Calculated properties

Formula & Space group & Functional & Average partial charge on indium by Bader partitioning [e] & Average partial charge on gallium by Bader partitioning [e] & Average partial charge on fluorine by Bader partitioning [e] \\
\hline
InGaF4 & C2/c & DFT (r2SCAN) & 0.94 & 2.21 & -0.79 \\